DFT results

## Tl2SrPu3O12 in C2/m
r2SCAN shifted to the HSE06 gap results
computed onset above band gap: 0.02 eV
onset of direct absorption at 10 per μm: 2.58 eV
direct absorption at 589 nm: 0.00 per μm
efficiency of an ideal solar cell 0.5 μm thick by direct absorption: 11.2 %

## Ba2CuPuO6 in I4/m
r2SCAN+U results
energy above hull: 3 meV/atom
density: 7.75 g/cm³

## Y2Pd3Si2 in C2/m
r2SCAN results
electrons per atom (filled shells, Y 4d): 2.1
band centre from the Fermi level (filled shells, Y 4d): -2.37 eV
electrons per atom (filled shells, Pd 4d): 9.2
band centre from the Fermi level (filled shells, Pd 4d): -3.59 eV
electrons per atom (filled shells, Si 3p): 3.0
band centre from the Fermi level (filled shells, Si 3p): -3.25 eV

## Mn(NH3)2F2 in C2/m
HSE06 results
sizes of the largest moments within atomic spheres (Mn): 4.29 μB

## Au2CuZn in P4/mmm
r2SCAN results
lowest optical phonon at the zone centre (negative if imaginary): 67.69 cm⁻¹

## MnCuGa in P6_3/mmc
HSE06 results
lowest optical phonon at the zone centre (negative if imaginary): 81.23 cm⁻¹

## Fe5CoB2 in I-4m2
r2SCAN results
volume: 9.9 Å³/atom

## SrMg7O8 in P3m1
HSE06 results
computed smallest direct gap: 4.744 eV

## KNiAl2(PO4)3·2H2O in C2/c
r2SCAN+U results
field gradient Vzz (K): 1.89 ×10²¹ V/m²
field gradient's asymmetry (K): 0.34
quadrupole coupling size (K): 2.76 MHz
highest NQR line (K): 1.41 MHz
field gradient Vzz (Ni): -0.80 ×10²¹ V/m²
field gradient's asymmetry (Ni): 0.88

## Sr4SeS3 in C2/m, La substituting for Sr (La(Sr)), site 4i at 0.13 0 0.38
r2SCAN+rVV10 with HSE06 band edges results
transition level above valence band (+1/0): 3.22 eV
transition level below conduction band (+1/0): 0.05 eV

## RbBa2SiO4F in I4/mcm, gap: G0W0
the Bethe-Salpeter equation (on r2SCAN's bands) results
binding energy of the lowest singlet exciton by the Bethe-Salpeter equation: 1.217 eV
height of the first bright exciton above the lowest singlet: 506 meV
separation of the lowest singlet from the first that isn't dark: 313 meV
total oscillator strength of the first bright exciton: 1.58 per nm³
best-polarised oscillator strength of the first bright exciton: 4.7 per nm³
height of the lowest singlet exciton above the lowest triplet: 51.5 meV

## GaSb(110) covered by CuTe(001)
r2SCAN+rVV10 results
shortest distance across: 3.63 Å
interface dipole: 0.0182 eV

## Tl3Y2PuS6 in C2/m
r2SCAN+rVV10 results
magnetic moment: 0.00 μB/atom

## CaCoRuGe2 in I-4m2, +2.4% uniaxial strain along [001]
SCAN+rVV10 results
density of states within about 0.2 eV of the Fermi level: 0.576 states/eV per atom

## CaGa2P2O7 in R32
PBEsol results
lowest optical phonon at the zone centre (negative if imaginary): 11.83 cm⁻¹
mean electronic relative permittivity: 3.228
long-wavelength refractive index (mean over directions): 1.797
birefringence (extraordinary less ordinary index): -0.078

## Ca2LaS3 in P-3m1
PBEsol results
volume: 23.0 Å³/atom

## YSc3O6 in Ia-3
r2SCAN results
electron Frohlich coupling: 2.52
electron polaron binding: 205 meV
electron polaron mass: 1.8 m_e
hole Frohlich coupling: 5.29
hole polaron binding: 450 meV
mean longitudinal polar phonon: 79 meV

## Ba3Mn3N5 in P-1
r2SCAN results
distance to the next valence band of its spin: 0.01 eV

## Ca2YZn3 in P4/mmm
r2SCAN results
colour CIELAB (L*): 76
colour CIELAB (a*): 0.00
colour CIELAB (b*): -1
colour CIELAB (C*): 1

## chalcopyrite magnesium germanium diphosphide, +1% biaxial strain in the (001) plane
HSE06 results
lattice constant a: 5.811 Å
lattice constant c: 10.47 Å
density: 2.986 g/cm³
mean distance to the nearest neighbour: 2.385 Å
shortest distance from Ge to its first shell of neighbours: 2.331 Å
longest distance from Ge to its first shell of neighbours: 2.331 Å
expt.: unstrained MgGeP2 (sphalerite, F-43m): density 2.92 g/cm³ (298 K, X-ray)

## amorphous Si2N2O, F on O's site, mean over sites
HSE06 results
remark: this method missed its lab check in oxides; a learned potential made the glass
vertical level above valence band (charge 0 to +1): 1.10 eV
vertical level below conduction band (charge 0 to +1): 3.59 eV

## C5H3IN2O2 in P1, at 4 GPa
rVV10 results
remark: doubtful
hole mass (harmonic mean over directions): 1.072 m_e

## Ca4Bi2O in I4/mmm
r2SCAN+rVV10 shifted to the HSE06 gap results
refractive index at long wavelengths: 2.91
electronic permittivity: 8.48
refractive index at 589 nm: 3.57
birefringence at long wavelengths: 0.109
birefringence at 589 nm: 0.263
onset of direct absorption at 1 per μm: 1.74 eV

## Mg3Ir3Si8 in F-43m
r2SCAN results
states at the Fermi level per eV per atom of its element (Ir 5d): 0.36
states at the Fermi level per eV per atom of its element (Si 3p): 0.39

## As8Se3 in R-3m
r2SCAN+rVV10 results
mean Bader basin volume (As): 21.5 Å³
mean Bader basin volume (Se): 25.8 Å³

## Ba5Cu2In in I4/mcm
r2SCAN results
electrons per atom (filled shells, Ba 5p): 6.0
band centre from the Fermi level (filled shells, Ba 5p): -14.53 eV
electrons per atom (filled shells, Cu 3d): 9.9
band centre from the Fermi level (filled shells, Cu 3d): -2.87 eV
electrons per atom (filled shells, In 5s): 1.7
band centre from the Fermi level (filled shells, In 5s): -5.00 eV

## LaRuIrB2 in I-4m2, on the lattice of LaRuCoB2
HSE12s results
computed band gap: 0.00 eV

## Pnnm CuSe2(101) on Pnma GeSe(100)
r2SCAN+rVV10 results
remark: this method failed a lab check: work of separation
work of separation: 0.39 J/m²

## orthorhombic platinum monogermanide
r2SCAN+rVV10 results
magnetic moment: 0.00 μB/atom

## Pd3Au12In in P4/mmm
r2SCAN results
states at the Fermi level: 0.26 per eV per atom

## Cu6NbVTe8 in P-42m, antisite Nb on the Cu sublattice (Nb(Cu)), site 2e at 0.5 0 0, in the growth that favours it most
r2SCAN+rVV10 with HSE06 band edges results
remark: further charges may be stable
formation energy with Fermi level at valence band top (charge +1): 2.20 eV
formation energy with Fermi level at valence band top (charge 0): 2.74 eV
formation energy with Fermi level at valence band top (charge -1): 3.90 eV

## Ti3MoN4 in Cmmm
r2SCAN results
magnetic moment: 0.00 μB/atom